Calculated properties

WPdPt2 (P4/mmm) by r2SCAN meta-GGA → conventional cell volume (Z = 1) 60.88 Å³